r2SCAN+U gives orthorhombic Na₂PbNpF₈ (sodium lead neptunium fluoride) (Pmmm) a magnetization M of 0.25 μ_B/atom.

EAM (force field) predicts that Ti8Mo2NiPt (I4/mmm) (+1.5% biaxial strain in the (100) plane, other dimensions held) has an E_strain of 7.016 meV per atom and a mean in-plane stress (negative in compression) of 4.371 GPa.

r2SCAN predicts that a randomly substituted solid solution of Cu₂Zn₀.₇₅Fe₀.₂₅GeSe₄ (I4̄2m) has an atomic volume of 21.7 Å3/atom.

r2SCAN+D3(BJ) gives a sheet of AgCrO3F (C2/m) (2 layers) a cleaving energy of 0.58 J m-2.

r2SCAN gives orthorhombic intermetallic YPtSn₄ (Cmcm) an unscreened Drude plasma energy of 4.53 eV, a lowest unscreened intraband plasma energy over electric-field directions of 2.10 eV, a lowest plasmon energy ħω_pl of 13.75 eV, a quasi-static Q_LSPR (−ε1/ε2) at 633 nm of 0.23, a solar absorptance at zero transmittance of 35 % and a T_lum (film thickness 10 nm) of 17 %.

r2SCAN predicts that trigonal Ti₃P₂S₈ (P3̄m1) has a ⟨μ_spin(Ti)⟩ including induced moments of 0.67 Bohr magnetons.

r2SCAN+U gives rhombohedral TiW(PO₄)₃ (R3c) an average volume of titanium atoms by Bader partitioning of 6.7 Å3, an average volume of tungsten atoms by Bader partitioning of 9.6 Å3, an average volume of phosphorus atoms by Bader partitioning of 2.8 Å3 and an average volume of oxygen atoms by Bader partitioning of 16.1 Å3.

r2SCAN+rVV10 gives orthorhombic Rb₂AgHgBr₅ (rubidium silver mercury bromide) (Cmc2₁) a calculated VBM–CBM gap of 1.43 eV.

r2SCAN gives tetragonal Ba₂Au₃AlGe₄ (barium gold aluminum germanide) (P4̄m2) a CIELAB lightness of 76, a CIELAB red-green coordinate a* of -1, a b* coordinate in CIELAB colour space of 0.00 and a CIE 1976 a,b chroma of 1.

r2SCAN predicts that trigonal Mg₂ZnP₂ (magnesium zinc phosphide) (P3m1) has a heat of formation of -0.64 eV atom⁻¹.

r2SCAN gives Mg2ZnAsN (P4/mmm) a heat of formation of -0.59 eV atom⁻¹.

r2SCAN+U gives MgVO2 (R-3m) a modulus of elasticity in shear of 121 GPa, a Young's modulus E of 294 GPa, a transverse contraction ratio of 0.22, a crystal density of 4.61 g/cm³, a hydrostatic bulk modulus of 175 GPa and a universal anisotropy factor AU of 0.15.

PBEsol+DMFT gives a neutral Li interstitial (Liᵢ) in monoclinic aluminium vanadate (AlVO₄) (P2/c) (24-atom host supercell) a largest lasting magnetic moment of any d shell in the paramagnetic regime of 0.974 Bohr magnetons and a maximum instantaneous local moment of a d shell of 1.598 Bohr magnetons.

r2SCAN+U+rVV10 gives Rb2CrCl4F2 (Fmmm) a formation energy relative to the convex hull of 75 meV per atom and a crystal density of 3.09 g/cm³.

r2SCAN+U predicts that cubic FeScF₆ (iron scandium fluoride) (Fm3̄m) has a magnetization M of 0.00 μ_B/atom.

HSE06 gives substitutional As on the N site (AsN) (next to 2 Si and 2 Sn) in rhombohedral Sn₃GeSi₂N₈ (R3m) (1/16 substitution) a ΔE_sub of 3.22 eV.

PET-OMat-S+D3(BJ) (machine-learned potential) gives Sb2SSe2 (C2/m) (at 0.5 GPa) an atomic volume of 25.8 Å3/atom.

r2SCAN gives orthorhombic intermetallic TiW (Amm2) a u_rms(Ti) along a at 298 K of 0.072 angstrom, a b-axis RMS displacement of Ti at 298 K of 0.071 angstrom, an rms displacement of Ti along c at 298 K of 0.073 angstrom, a u_rms(W) along a at 298 K of 0.059 angstrom, a b-axis RMS displacement of W at 298 K of 0.059 angstrom and an rms displacement of W along c at 298 K of 0.061 angstrom.

MEAM (force field) gives the (112̄0) face of rhombohedral intermetallic Pt₃Ni (R3̄m) (4.1 Å thick film) a surface energy of 2.00 J m-2.

r2SCAN with HSE06 band edges predicts that the Te vacancy (VTe) in tetragonal Sr₂TeF₂ (I4/mmm) (remark: further charges may be stable) has a full width at half maximum of the emission band at 300 K for electron capture at charge +2 of 0.44 eV.

r2SCAN gives tetragonal intermetallic CaTiNbIr₂ (I4̄m2) a DOS at the Fermi level of 0.57 per eV per atom.

HSE06 gives Mg2Ni6C (Fm-3m) a calculated VBM–CBM gap of 0.00 eV.

r2SCAN+SOC gives holes in Sc2S3 (Fddd) a largest ratio of power factor to scattering time at 300 K with a thermopower of at least 100 μV/K in magnitude of 8.0 ×10¹⁰ W/(m K² s).

r2SCAN predicts that rhombohedral potassium hydride (KH) (R3m) (remark: without LO-TO splitting) has a maximum zone-center phonon frequency (no LO-TO splitting) of 812 cm^-1.